Calculated properties

| Crystal | Space group | Theory | Product λ⟨ω²⟩ of EPC constant and mean square phonon frequency in r2SCAN, with any SOC correction [meV²] | ω_log (r2SCAN, with any SOC correction) [meV] |
|---|---|---|---|---|
| tetragonal In4As3Se | I-42m, No. 121 | DFT (r2SCAN) | 64 | 8.4 |